DFT results

Sc3ZnGa [Cmcm] was studied in DFT-r2SCAN, where its plasma energy ħω_p equals 2.98 eV, its r.m.s. Fermi speed equals 3.39 ×10⁵ m/s, its product of electrical resistivity ρ and carrier mean free path λ equals 21.2 ×10⁻¹⁶ Ω m², its minimum plasma energy ħω_p equals 1.64 eV, its ωp,max equals 3.50 eV and its product of resistivity and electron mean free path along the most favourable axis equals 15.9 ×10⁻¹⁶ Ω m².

Within WC, MoN [Pnma] is found to have a density of states N(E) averaged over approximately EF ± 0.2 eV of 0.397 states/eV per atom.

MnAs2O4 [P42/mbc] was studied in r2SCAN+U, where its rms displacement of Mn along c at 298 K equals 0.080 Å, its square root of the mean-square displacement (MSD) of Mn along an axis normal to c at 298 K equals 0.104 Å, its rms displacement of As along c at 298 K equals 0.090 Å, its square root of the mean-square displacement (MSD) of As along an axis normal to c at 298 K equals 0.103 Å, its rms displacement of O along c at 298 K equals 0.089 Å and its square root of the mean-square displacement (MSD) of O along an axis normal to c at 298 K equals 0.126 Å.

Within the RPA on the bulk modulus (on r2SCAN's orbitals), Ti4N5 [I4/m] is found to have a B_RPA of 245 GPa.

CaPtTeO6 [P-31c] was studied in r2SCAN shifted to the HSE06 gap, where its refractive index perpendicular to the c axis at 589 nm equals 2.16 and its RI at 589 nm (along c) equals 1.95.

YIn2AlN4 [Pm] was studied in DFT-PBEsol (remark: doubtful), where its static dielectric constant ε0 equals 12.6.

Within r2SCAN+rVV10, a film of Al5C3N(0001) on AlInP2(112) [zincblende (110)] is found to have a work of separation (WoS) of 0.552 J/m², a closest atomic contact across the interface of 2.13 Å and an interface dipole of -1.04 eV.

Within DFT-r2SCAN, LiHgPu2O8 [Cmmm] is found to have an on-site magnetic moment m_Pu of 1.44 μB.

Hf4N3 [C2/m] was studied in DFT-r2SCAN, where its shear modulus G equals 139 GPa, its modulus of elasticity in tension equals 347 GPa, its Poisson's ratio ν equals 0.25, its D_calc equals 13.5 g/cm^3, its modulus of hydrostatic compression equals 232 GPa and its universal anisotropy factor AU equals 0.16.

Ga4SnSe7 [Pc] was studied in r2SCAN+rVV10, where its stiffness coefficient c11 equals 79.7 GPa, its stiffness coefficient c12 equals 18.5 GPa, its stiffness coefficient c13 equals 12.5 GPa, its stiffness coefficient c22 equals 60.0 GPa, its stiffness coefficient c23 equals 14.6 GPa and its stiffness coefficient c33 equals 65.8 GPa.

F on O's site in BiInO3 [Pna21] (site 4a at 0.17 0.16 0.23) was studied in r2SCAN with HSE06 band edges, where its ZPL energy for hole capture by the 0 charge state equals 3.27 eV, its structural relaxation energy after a defect of charge 0 captures a hole equals 1.28 eV, its average phonon energy ⟨ħω⟩ for hole trapping at a defect of charge 0 equals 40 meV, its lower bound on the Huang–Rhys factor S for hole capture in charge state 0 equals 32.3, its classical NMP hole-capture barrier (initial charge state 0) equals 0.78 eV and its peak emission energy Eem for hole capture at charge 0 (if radiative) equals 2.00 eV.

The Mg–Ca complex (Mg_Zr–Ca_Zr) in monoclinic ZrO2 [P2_1/c] was studied in PBE0 (remark: the host may rearrange around Ca_Zr–Mg_Zr(-2)), where its charge-state transition level (4-/2-) referenced to the VBM equals 2.41 eV.